DFT results

crystal & symmetry & case & functional & remark & result \\
\hline
brookite TiO$_2$ & Pbca & strained +2.25% in shear between [100] and [001] & r2SCAN & - & lowest zone-centre optic mode frequency (negative when imaginary) 119.3 cm-1 \\
ordered Sn$_{0.25}$Si$_{0.375}$Ge$_{0.375}$ & Pm & - & r2SCAN & - & lowest zone-centre optic mode frequency (negative when imaginary) 48.97 cm-1 \\
Sc2ZrAg & P4/mmm & - & r2SCAN & - & density of states at the Fermi level 1.00 per eV per atom \\
Heusler FeCo$_2$Ge & - & Zn substituting for Fe (Zn$_{\mathrm{Fe}}$), 1/8 substitution & r2SCAN+rVV10 & - & D(E) averaged from about 0.4 eV below to about 0.4 eV above E$_F$ 0.196 states/eV per atom; electron spin polarization in an energy window around E$_F$ 62.89 %; net spin magnetic moment per cell 42 μB; largest atomic spin magnetic moment 3.088 μB \\
NbSn$_2$S$_3$Se$_3$ & R3 & - & PBEsol+DMFT & - & long-time d-shell moment in the paramagnet (maximum over sites) 0.147 μB; largest instantaneous d-electron local moment 1.669 μB; quasiparticle mass renormalization 1.064 \\
MgAs$_2$ & I4$_1$22 & temperature: 300 & Boltzmann equation in r2SCAN & - & BTE-calculated mean phonon thermal conductivity κ$_{ph}$ at 300 K using the r²SCAN functional 7.34 W/m-K; minimum over directions of the r2SCAN lattice thermal conductivity (LTC) at 300 K 6.31 W/m-K; maximum-to-minimum directional phonon thermal conductivity ratio at 300 K from the r²SCAN functional 1.5; average frequency-normalised phonon broadening at 300 K at the r2SCAN level 0.8 %; fraction of the phonon thermal conductivity carried by interband tunneling at 300 K (r2SCAN BTE) 1.18 % \\
MgSc$_3$Zr$_2$N$_6$ & C2/m & - & r2SCAN & - & Bader partial charge averaged over Mg sites 1.72 e; Bader partial charge averaged over Sc sites 1.85 e; Bader partial charge averaged over Zr sites 2.21 e; Bader partial charge averaged over N sites -1.95 e \\
Rb$_2$AuCuTe$_2$ & C2/m & - & LDA & doubtful: it includes the strain energy of another functional's geometry & ΔH$_f$ -0.53 eV per atom \\
Sn$_2$SiS$_4$ & P2$_1$/c & holes & r2SCAN+SOC & - & thermoelectric power at 300 K and a carrier density of 1e+18 cm⁻³ 600 μV/K; thermoelectric power at 300 K and a carrier density of 1e+19 cm⁻³ 404 μV/K; thermoelectric power at 300 K and a carrier density of 1e+20 cm⁻³ 222 μV/K; thermoelectric power at 300 K and a carrier density of 1e+21 cm⁻³ 83 μV/K \\
GdWN3 & P21/m & - & r2SCAN & - & distance to the convex hull 8 meV/atom; cohesion energy 6.43 eV per atom; mass density 8.05 g/cc; spin-orbit-corrected formation energy per atom -1.146 eV per atom \\
SrWO4 & P4/nbm & holes & r2SCAN+SOC & - & thermoelectric power at 600 K and a carrier density of 1e+18 cm⁻³ 856 μV/K; thermoelectric power at 600 K and a carrier density of 1e+19 cm⁻³ 658 μV/K; thermoelectric power at 600 K and a carrier density of 1e+20 cm⁻³ 460 μV/K; thermoelectric power at 600 K and a carrier density of 1e+21 cm⁻³ 260 μV/K \\
GaTaBr6 & C2/m & - & HSE06 & - & computed minimum direct band gap 1.28 eV; computed fundamental gap including spin–orbit effects 1.17 eV; computed direct gap E$_g$,dir with spin-orbit coupling included 1.22 eV \\
CaFe$_2$Si$_4$O$_{12}$ & C2 & - & r2SCAN+U & - & K$_0$ 120 GPa \\
TiAuGa & F-43m & - & PET-OMAD-S (machine-learned potential) & - & K$_0$ 127 GPa \\
Al$_2$NiCu$_2$ & I4/mmm & - & MACE-MPA-0 (machine-learned potential) & - & G$_H$ 52.79 GPa; Hill Young's modulus E$_H$ 141.3 GPa; elastic constant C$_{11}$ 166.4 GPa; elastic constant C$_{12}$ 139.6 GPa; elastic constant C$_{13}$ 130.6 GPa; elastic constant C$_{33}$ 178.2 GPa \\
HfOSe & P213 & - & r2SCAN & - & band center of the strongest IR absorption 470 cm-1; IR intensity of the most intense mode 1669 km/mol; total infrared intensity 2547 km/mol; largest ω$_{LO}$ among the polar modes 578 cm-1 \\
Y3Ni19B10 & C2/m & - & r2SCAN & - & ΔH$_f$ -0.43 eV per atom \\
ScSe2 & C2/m & - & HSE06+SOC & - & Seebeck coefficient α (undoped, direction of maximum σ, T = 900 K) -314 μV/K; thermoelectric power of the undoped crystal along its second-best conducting axis at 900 K -158 μV/K \\
Zr$_2$Ni$_6$Cu & C2/m & - & r2SCAN & - & absorption cross section per unit volume of a small sphere in water from 400 to 700 nm 14 μm²/μm³; absorption cross section per unit volume of a small sphere in water from 700 to 1350 nm 3.5 μm²/μm³ \\
PrCoC$_2$ & Cc & - & r2SCAN & - & V/N 13.2 Å3/atom \\
I41/a BaAu2O4(112) on Pnma Ca3AsN(100) & - & - & r2SCAN+rVV10 with HSE06 band edges & - & band offset VBM(film) − VBM(substrate) -1.36 eV; band offset CBM(film) − CBM(substrate) 0.01 eV \\
PtRhTe2 & Amm2 & - & r2SCAN & - & Te 5p PDOS per atom integrated over occupied states 4.0; centroid of the occupied Te 5p PDOS (E$_F$ = 0) -4.29 eV \\
Ag2SeO3 & P21/c & Li on Ag's site, site 4e at 0.22 0.75 0.1 & r2SCAN with HSE06 band edges & - & transition level ε(0/2−) measured from the VBM 3.09 eV; transition level ε(0/2−) measured down from the CBM 0.26 eV \\
Ba$_2$CdTe$_3$ & Pnma & - & r2SCAN+rVV10 & - & Bader partial charge averaged over Ba sites 1.42 e; Bader partial charge averaged over Cd sites 0.53 e; Bader partial charge averaged over Te sites -1.12 e \\